DFT results

With r2SCAN, we obtain for SrCuAu4Al2 (R-3m) an energy above the ground-state hull of 89 meV atom⁻¹, an E_coh of 3.78 eV per atom, a Fermi-level density of states of 0.34 per eV per atom, a band value of the electronic specific heat coefficient of 6.48 mJ/(mol K²), a ρ of 10.63 g/cm^3 and a formation energy with SOC of -0.475 eV per atom. Calculations on Os2B3 (P63/mmc) with PET-OMAD-S (machine-learned potential) yield a S at 298.15 K of 79.05 J/(mol K). Calculations on MnRhCuZn (I-4m2) with r2SCAN yield an energy above the ground-state hull of 12 meV atom⁻¹, an E_coh of 3.84 eV per atom, a Fermi-level density of states of 0.18 per eV per atom, a band value of the electronic specific heat coefficient of 1.72 mJ/(mol K²) and a ρ of 9.05 g/cm^3. With PBEsol+DMFT, we obtain for WRuCoCu (Pmmm) a coefficient of the T-linear term in the electronic heat capacity of 3.040 mJ/(mol K²). With r2SCAN, we obtain for SnNbSe2 (P-6m2) an energy above the ground-state hull of 24 meV atom⁻¹, an E_coh of 4.44 eV per atom, a Fermi-level density of states of 0.31 per eV per atom, a band value of the electronic specific heat coefficient of 2.96 mJ/(mol K²), a ρ of 6.46 g/cm^3 and a formation energy with SOC of -0.752 eV per atom. With r2SCAN, we obtain for the AuSb2 intermetallic a ΔV/V on formation from the elements of -5.36 %, a formation energy relative to the pure elements of -17.31 kJ/mol, a decomposition energy (compound minus competing phases) of -17.31 kJ/mol, a Young's modulus E of 79.900 GPa, a bulk modulus of 80.9 GPa and a polycrystalline shear modulus of 29.9 GPa. Calculations on Li2PdIn (F-43m) with PBEsol yield a lowest zone-center optical phonon frequency (negative if imaginary) of 144.3 cm-1, an isotropically averaged linear thermal expansion coefficient (TEC) at 300 K of 17.56 ppm/K, a Grüneisen γ(300 K) of 1.498, a constant-pressure heat capacity (Cp) at 300 K of 92.80 J/(mol K) and a S at 298.15 K of 124.48 J/(mol K). With r2SCAN, we obtain for CaNpRh5P2 (P4/mmm) an energy above the ground-state hull of 0.0 meV atom⁻¹, an E_coh of 5.45 eV per atom, a Fermi-level density of states of 0.41 per eV per atom, a band value of the electronic specific heat coefficient of 8.55 mJ/(mol K²), a ρ of 9.78 g/cm^3 and a formation energy with SOC of -0.963 eV per atom. With r2SCAN, we obtain for X1-lanthanum monosilicate (La2SiO5) a vibrational contribution to the entropy at 50 K of 13.6 J/(mol K), a vibrational contribution to the entropy at 100 K of 47.2 J/(mol K), a vibrational contribution to the entropy at 200 K of 113.6 J/(mol K), a vibrational contribution to the entropy at 298 K of 168.0 J/(mol K), a vibrational contribution to the entropy at 600 K of 284.8 J/(mol K) and a vibrational contribution to the entropy at 1000 K of 381.6 J/(mol K). With PBEsol+DMFT, we obtain for V2Te (P4/nmm) a coefficient of the T-linear term in the electronic heat capacity of 9.516 mJ/(mol K²). With r2SCAN, we obtain for Cu2Mn3TiS8 (R-3m) an energy above the ground-state hull of 5 meV atom⁻¹, an E_coh of 4.20 eV per atom, a Fermi-level density of states of 0.39 per eV per atom, a band value of the electronic specific heat coefficient of 12.9 mJ/(mol K²) and a ρ of 4.03 g/cm^3. Calculations on 6H-perovskite Ba3DyRu2O9 with r2SCAN yield a vibrational contribution to the entropy at 50 K of 38 J/(mol K), a vibrational contribution to the entropy at 100 K of 118 J/(mol K), a vibrational contribution to the entropy at 200 K of 264 J/(mol K), a vibrational contribution to the entropy at 298 K of 378 J/(mol K), a vibrational contribution to the entropy at 600 K of 612 J/(mol K) and a vibrational contribution to the entropy at 1000 K of 796 J/(mol K). With r2SCAN, quasi-harmonic to first order, at constant pressure, with the electrons' part, if any, we obtain for Ca3Ga4O9 (Cmm2) a CP (r²SCAN, T = 300 K) of 310 J/(mol K). Calculations on monostrontium ruthenate (SrRuO3) (P2_1/m) with r2SCAN yield a vibrational contribution to the entropy at 50 K of 6.5 J/(mol K), a vibrational contribution to the entropy at 100 K of 25.5 J/(mol K), a vibrational contribution to the entropy at 200 K of 67.5 J/(mol K), a vibrational contribution to the entropy at 298 K of 103.0 J/(mol K), a vibrational contribution to the entropy at 600 K of 179.0 J/(mol K) and a vibrational contribution to the entropy at 1000 K of 240.0 J/(mol K). With r2SCAN+rVV10, we obtain for tristrontium diphosphide (Sr3P2) (I-42d) a vibrational contribution to the entropy at 50 K of 23.5 J/(mol K), a vibrational contribution to the entropy at 100 K of 69.0 J/(mol K), a vibrational contribution to the entropy at 200 K of 139.5 J/(mol K), a vibrational contribution to the entropy at 298 K of 185.5 J/(mol K), a vibrational contribution to the entropy at 600 K of 270.5 J/(mol K) and a vibrational contribution to the entropy at 1000 K of 333.5 J/(mol K). With r2SCAN, we obtain for LaPt (Cmcm) a vibrational contribution to the entropy at 50 K of 20.4 J/(mol K), a vibrational contribution to the entropy at 100 K of 47.2 J/(mol K), a vibrational contribution to the entropy at 200 K of 79.4 J/(mol K), a vibrational contribution to the entropy at 298 K of 99.0 J/(mol K), a vibrational contribution to the entropy at 600 K of 133.6 J/(mol K) and a vibrational contribution to the entropy at 1000 K of 159.0 J/(mol K). Calculations on La4As3Se (P2/c) with r2SCAN+rVV10 yield an energy above the ground-state hull of 0.0 meV atom⁻¹, an E_coh of 5.59 eV per atom, a Fermi-level density of states of 0.27 per eV per atom, a band value of the electronic specific heat coefficient of 5.12 mJ/(mol K²) and a ρ of 6.13 g/cm^3. Calculations on Sc6GaSi2 (Immm) with r2SCAN yield an energy above the ground-state hull of 36 meV atom⁻¹, an E_coh of 4.66 eV per atom, a Fermi-level density of states of 0.59 per eV per atom, a band value of the electronic specific heat coefficient of 12.51 mJ/(mol K²) and a ρ of 3.56 g/cm^3. Calculations on Sc2MoO6 (P321) with a learned potential, harmonic, at constant volume, without any electrons' part, on a structure that the potential relaxed and DFT didn't yield a MLIP harmonic CV(298 K) of 165.6 J/(mol K). With r2SCAN, we obtain for WRh5 (Amm2) an energy above the ground-state hull of 62 meV atom⁻¹, an E_coh of 6.00 eV per atom, a Fermi-level density of states of 0.95 per eV per atom, a band value of the electronic specific heat coefficient of 13.44 mJ/(mol K²), a ρ of 13.8 g/cm^3 and a formation energy with SOC of -0.133 eV per atom. Calculations on MnCu6Ge2 (C2/m) with r2SCAN yield an energy above the ground-state hull of 95 meV atom⁻¹, an E_coh of 3.76 eV per atom, a Fermi-level density of states of 0.32 per eV per atom, a band value of the electronic specific heat coefficient of 6.75 mJ/(mol K²) and a ρ of 8.20 g/cm^3. Calculations on Ba2Sn2Sb2As (C2/m) with r2SCAN+rVV10 yield an energy above the ground-state hull of 68 meV atom⁻¹, an E_coh of 3.60 eV per atom, a Fermi-level density of states of 0.29 per eV per atom, a band value of the electronic specific heat coefficient of 4.83 mJ/(mol K²), a ρ of 5.86 g/cm^3 and a formation energy with SOC of -0.738 eV per atom. Calculations on a 2D slab of CoTeI (Pmmn) (thickness of 3 layers) with PBEsol+DMFT yield a coefficient of the T-linear term in the electronic heat capacity of 3.534 mJ/(mol K²). Calculations on Pd5Au (P4/mmm) with PBEsol+DMFT yield a coefficient of the T-linear term in the electronic heat capacity of 28.302 mJ/(mol K²).